- scandium digermanide (010) on magnesium telluride (11-20): r²SCAN+rVV10 (remark: this method failed a lab check: work of separation) work of separation 0.878 J m⁻²
- K2MoCl4F2 in P-1, no. 2: r²SCAN+U distance between the nearest molybdenum and fluorine atoms 1.94 Å, distance between the nearest molybdenum and chlorine atoms 2.38 Å, distance between the nearest potassium and fluorine atoms 2.75 Å
- BaLaRu2Ge2 in P4mm, no. 99: r²SCAN reflectance dip wavelength 440 nm, reflectance at the dip minimum 38 %
- Ti2FeCoSb2 in R3m, no. 160: SevenNet-0 (machine-learned potential) formation enthalpy -0.59 eV atom⁻¹
- MgHfZn6 in Amm2: r²SCAN Hf 5d PDOS at EF (states/eV/Hf atom) 1.11, Zn 3d PDOS at EF (states/eV/Zn atom) 0.009
- AlTaVO6 in P42nm, no. 102: r²SCAN+U Ta quadrupolar coupling magnitude 1188 MHz, position of the highest-frequency peak in the tantalum NQR spectrum 254 MHz, zz component of the V electric-field-gradient tensor in its principal axis system 7.93 ×10²¹ V/m², quadrupole asymmetry parameter for vanadium 0.02, V quadrupolar coupling magnitude 9.98 MHz, position of the highest-frequency peak in the vanadium NQR spectrum 2.14 MHz
- NaTl2V3F12 in R-3m, no. 166: r²SCAN+U NV (300 K) 2.5e+20 cm⁻³, valence-band separation Ev1 − Ev2 within the VBM spin channel 0.23 eV, magnitude of the VBM offset between spin channels 2.69 eV
- Ga2SbP(101) slab in I-42d, no. 122, outermost layer Ga, subsurface P, from the bulk band edges: r²SCAN surface EA 4.01 eV
- SrPd2In2 in P4/nmm: r²SCAN hyperbolic bandwidth 0.00 eV, average interband ε₂ between 800 and 2500 nm 40
- Ru2AlB2 in I4/mmm, no. 139: r²SCAN B–B nearest-neighbor distance 2.04 Å, distance between the nearest ruthenium and boron atoms 2.18 Å, distance between the nearest ruthenium and aluminum atoms 2.58 Å
- Sr2Bi2O2Se3 in C2/m, no. 12, vacant Se site, lattice site 4i, frac. coords [0.37, 0, 0.29]: r²SCAN with HSE06 band edges (remark: further charges may be stable) photoluminescence linewidth at 300 K for recombination of a conduction-band electron with the defect in charge state +2 0.33 eV
- Sc2Rh5B2Sb in P4/mbm, no. 127, 121Sb Mössbauer effect: r²SCAN Sb IS vs. InSb 2.48 mm/s, quadrupole coupling eQV_zz at the Sb site -3.67 mm/s, zz component of the Sb electric-field-gradient tensor in its principal axis system 8.38 ×10²¹ V/m², quadrupole asymmetry parameter for antimony 0.00
- LiAg3Ru2O6 in C2/m, no. 12, calculated at 600 K: r²SCAN lattice thermal conductivity κL in the a direction 2.8 W/(m·K), phonon thermal conductivity along b 2.8 W/(m·K), lattice thermal conductivity along [001] 6.5 W/(m·K)
- KYO2 in R-3m, no. 166: r²SCAN number of 3p electrons per potassium atom in filled states 6.0, normalized first moment of the occupied K 3p projected density of states about the VBM -12.16 eV, number of 4d electrons per yttrium atom in filled states 1.2, normalized first moment of the occupied Y 4d projected density of states about the VBM -1.53 eV, number of 2p electrons per oxygen atom in filled states 5.1, normalized first moment of the occupied O 2p projected density of states about the VBM -1.02 eV
- PbYbF6 in C2/m, no. 12: HSE06 theoretical direct band gap 2.41 eV
- GaAl3As4 in P-3m1, no. 164: optB88-vdW density of states within about 0.2 eV of the Fermi energy 0.304 states/eV per atom